Computed values

Zn2SiO4 (R-3) / r²SCAN / unit cell volume (hexagonal axes, Z = 18) 1569 Å³ / volume per atom 12.45 Å³
TaTiGe (P4/nmm) / r²SCAN / unit cell volume (Z = 2) 102.2 Å³
WMnK2O6 (Fm-3m) / r²SCAN / unit cell volume 452.8 Å³ / number of atoms in the cell 40
Sr2PbSnO6 (Fm-3m) / MACE-MPA-0 (machine-learned potential) / unit cell volume 593.8 Å³ / number of formula units Z 4